Hf$_{6}$Sb$_{2}$V in P$\bar{6}$2m / DFT-PBEsol / volume of the conventional unit cell (Z = 1) 185.1 Å³